[DFT-r2SCAN] YZn3Al (space group I4mm): 4d orbital population per Y atom (occupied states) = 2.5, EF-referenced center of mass of the occupied Y 4d partial DOS = -1.91 eV, 3d orbital population per Zn atom (occupied states) = 9.9, EF-referenced center of mass of the occupied Zn 3d partial DOS = -7.49 eV, 3p orbital population per Al atom (occupied states) = 3.2, EF-referenced center of mass of the occupied Al 3p partial DOS = -2.70 eV
[DFT-r2SCAN] BaGa2TiO6 (space group C2/c): 5p orbital population per Ba atom (occupied states) = 5.9, centroid of the occupied Ba 5p PDOS (E_VBM = 0) = -10.02 eV, 4s orbital population per Ga atom (occupied states) = 0.5, centroid of the occupied Ga 4s PDOS (E_VBM = 0) = -5.28 eV, 4p orbital population per Ga atom (occupied states) = 0.8, centroid of the occupied Ga 4p PDOS (E_VBM = 0) = -2.91 eV
[r2SCAN+U] CoSO4 (space group I-4): 3d orbital population per Co atom (occupied states) = 7.2, centroid of the occupied Co 3d PDOS (E_VBM = 0) = -2.45 eV, 3p orbital population per S atom (occupied states) = 1.2, centroid of the occupied S 3p PDOS (E_VBM = 0) = -6.96 eV, 2p orbital population per O atom (occupied states) = 4.9, centroid of the occupied O 2p PDOS (E_VBM = 0) = -3.71 eV
[r2SCAN+rVV10] C6H24Cl6N3Sb (space group P-1): 2p orbital population per N atom (occupied states) = 3.9, centroid of the occupied N 2p PDOS (E_VBM = 0) = -7.61 eV, 1s orbital population per H atom (occupied states) = 0.6, centroid of the occupied H 1s PDOS (E_VBM = 0) = -5.68 eV, 5s orbital population per Sb atom (occupied states) = 1.9, centroid of the occupied Sb 5s PDOS (E_VBM = 0) = -6.96 eV
[DFT-r2SCAN] BaCaZn17 (space group R3m): 5p orbital population per Ba atom (occupied states) = 6.0, EF-referenced center of mass of the occupied Ba 5p partial DOS = -13.05 eV, 3d orbital population per Zn atom (occupied states) = 10, EF-referenced center of mass of the occupied Zn 3d partial DOS = -7.61 eV
[DFT-r2SCAN] AmIrIn (space group P-62m): 6d orbital population per Am atom (occupied states) = 2.1, EF-referenced center of mass of the occupied Am 6d partial DOS = -2.94 eV, 5f orbital population per Am atom (occupied states) = 6.6, EF-referenced center of mass of the occupied Am 5f partial DOS = -0.63 eV, 5d orbital population per Ir atom (occupied states) = 8.1, EF-referenced center of mass of the occupied Ir 5d partial DOS = -2.32 eV
[DFT-r2SCAN] BaMgAl (space group C2/m): 5p orbital population per Ba atom (occupied states) = 6.0, EF-referenced center of mass of the occupied Ba 5p partial DOS = -14.05 eV, 3p orbital population per Al atom (occupied states) = 3.1, EF-referenced center of mass of the occupied Al 3p partial DOS = -1.77 eV
[DFT-r2SCAN] Ta2Ni9Au (space group P4/mmm): 5d orbital population per Ta atom (occupied states) = 4.1, EF-referenced center of mass of the occupied Ta 5d partial DOS = -3.71 eV, 3d orbital population per Ni atom (occupied states) = 8.8, EF-referenced center of mass of the occupied Ni 3d partial DOS = -2.16 eV, 5d orbital population per Au atom (occupied states) = 9.7, EF-referenced center of mass of the occupied Au 5d partial DOS = -5.05 eV
[DFT-r2SCAN] Li2NiPdH6 (space group Fm-3m): 3d orbital population per Ni atom (occupied states) = 8.9, EF-referenced center of mass of the occupied Ni 3d partial DOS = -2.68 eV, 4d orbital population per Pd atom (occupied states) = 9.3, EF-referenced center of mass of the occupied Pd 4d partial DOS = -4.13 eV, 1s orbital population per H atom (occupied states) = 1.3, EF-referenced center of mass of the occupied H 1s partial DOS = -5.90 eV
[DFT-r2SCAN] LiZrCoSn (space group F-43m): 4d orbital population per Zr atom (occupied states) = 3.3, centroid of the occupied Zr 4d PDOS (E_VBM = 0) = -1.74 eV, 3d orbital population per Co atom (occupied states) = 8.0, centroid of the occupied Co 3d PDOS (E_VBM = 0) = -1.11 eV, 5s orbital population per Sn atom (occupied states) = 1.3, centroid of the occupied Sn 5s PDOS (E_VBM = 0) = -8.01 eV
[DFT-r2SCAN] YNi4As2 (space group P4_2/mnm): 4d orbital population per Y atom (occupied states) = 2.4, 3d orbital population per Ni atom (occupied states) = 8.9, EF-referenced center of mass of the occupied Ni 3d partial DOS = -1.96 eV, 4s orbital population per As atom (occupied states) = 1.5, EF-referenced center of mass of the occupied As 4s partial DOS = -12.49 eV, 4p orbital population per As atom (occupied states) = 3.8
[DFT-r2SCAN] Sc3MgFe8 (space group R3m): 3d orbital population per Sc atom (occupied states) = 2.0, EF-referenced center of mass of the occupied Sc 3d partial DOS = -1.60 eV, 3d orbital population per Fe atom (occupied states) = 6.8, EF-referenced center of mass of the occupied Fe 3d partial DOS = -2.19 eV